AsCdSbSn (#24), holes; HSE06 + spin-orbit coupling; Seebeck coefficient at 900 K and a carrier concentration of 1e+18 cm⁻³ -52 μV K⁻¹; Seebeck coefficient at 900 K and a carrier concentration of 1e+19 cm⁻³ 66 μV K⁻¹; Seebeck coefficient at 900 K and a carrier concentration of 1e+20 cm⁻³ 186 μV K⁻¹; Seebeck coefficient at 900 K and a carrier concentration of 1e+21 cm⁻³ 82 μV K⁻¹
stannite Cu2HgSiTe4; PBEsol (remark: without LO-TO splitting); highest-frequency Γ mode without LO–TO splitting 349 cm⁻¹
ZrN on ZnO(10-10); r2SCAN; specific interfacial energy -1.30 J/m2
C6H15NO8(001) surface (#4), terminated by H (out of CH), with H, N, a half-occupied layer of H, a half-occupied layer of H, H, C, C (out of CH) and H2O beneath; r2SCAN+rVV10; isotropic surface stress f (tensile positive) -0.3 N/m